DFT results

ordered Sr₀.₅Ca₀.₅Pt₂ [F4̄3m]; DFT (r2SCAN); nearest neighbours (Pt–Pt): 2.73 Å; nearest neighbours (Ca–Pt): 3.21 Å; nearest neighbours (Sr–Pt): 3.21 Å
NbV₂O₇ [Pa3̄]; DFT (r2SCAN); nearest neighbours (V–O): 1.71 Å; nearest neighbours (Nb–O): 1.98 Å
Sr3ZrV2O9 [C2]; r2SCAN+U; nearest neighbours (V–O): 1.82 Å; nearest neighbours (Zr–O): 2.05 Å; nearest neighbours (Sr–O): 2.66 Å
Ti6FeRu5 [Immm]; DFT (r2SCAN); nearest neighbours (Ti–Fe): 2.61 Å; nearest neighbours (Ti–Ru): 2.61 Å